Simulation summary

- YLaAl4 [F-43m]: mBEEF cell volume (24 atoms) 506.8 Å³, volume per atom 21.12 Å³
- rhombohedral Na₂TaNbO₆ [R3, no. 146]: MACE-MPA-0 (machine-learned potential) cell volume V (hexagonal axes) 372.2 Å³, number of formula units Z 3
- monoclinic Pd₄Au₃In₂ [C2/m, no. 12]: SOGGA unit cell volume 291.6 Å³, number of formula units Z 2
- TiWMoIr [F-43m]: DFT-LDA cell volume (16 atoms) 235.6 Å³
- rhombohedral CaNi₄Sb₂ [R3̄m, no. 166]: r2SCAN meta-GGA cell volume V (hexagonal axes, Z = 3) 358.3 Å³
- cubic Li₂Rh [Fm3̄m, no. 225]: r2SCAN meta-GGA unit-cell volume 189.1 Å³, number of atoms in the cell 12, volume per atom 15.76 Å³
- SbGaSSe2 [R3m]: optB88-vdW cell volume (hexagonal axes, Z = 3) 396.6 Å³
- hexagonal Nb₄B₂SnS [P6̄m2, no. 187]: MS2 cell volume V (Z = 1) 122.0 Å³, volume per atom 15.25 Å³
- monoclinic Sn₃SiGe₄ [Cm, no. 8]: r2SCAN meta-GGA unit cell volume 431.8 Å³, number of formula units Z 2
- TiFe6Co [I4/mmm]: r2SCAN meta-GGA unit cell volume (16 atoms) 191.4 Å³, volume per atom 11.96 Å³
- trigonal WNbC₂ [P31m, no. 157]: r2SCAN+SOC volume of the unit cell 139.6 Å³, number of atoms in the cell 12, volume per atom 11.63 Å³
- NdPdCl [P-3m1]: r2SCAN+rVV10 volume of the unit cell (6 atoms) 156.4 Å³
- tetragonal Rb₂WOCl₅ [I4mm, no. 107]: HSEsol volume of the conventional unit cell (18 atoms) 473.3 Å³
- brownmillerite-type Sr₂Co₂O₅ [Ima2, no. 46]: HSE06+D3 unit cell volume 466.2 Å³, number of atoms in the cell 36, volume per atom 12.95 Å³
- antiperovskite Ca₃SnO: r2SCAN meta-GGA unit cell volume 111.8 Å³, number of atoms in the cell 5
- trigonal MgCdSSe [P3m1, no. 156]: MACE-MPA-0 (machine-learned potential) volume of the unit cell (4 atoms) 106.9 Å³